Computed values

[GFN1-xTB (tight binding)] rhombohedral Bi2Se3 in R-3m: cell volume (hexagonal axes) = 385.0 Å³, number of atoms in the cell = 15, volume per atom = 25.67 Å³
[DFT (r2SCAN)] LiAg3F2 in P-3m1: volume of the conventional unit cell = 77.64 Å³, number of formula units Z = 1, volume per atom = 12.94 Å³